[GAM] In3AlP3Bi (space group No. 8): cell volume V = 450.2 Å³, number of formula units Z = 2
[PBE] Rb2Mn3S4 (space group No. 21): unit-cell volume = 433.3 Å³, number of atoms in the cell = 18
[GFN1-xTB (tight binding)] SiC (carborundum) (space group No. 65): unit cell volume = 122.6 Å³, number of atoms in the cell = 8, volume per atom = 15.33 Å³
[EAM (force field)] Pd5Al (space group No. 65): volume of the conventional unit cell (Z = 2) = 180.2 Å³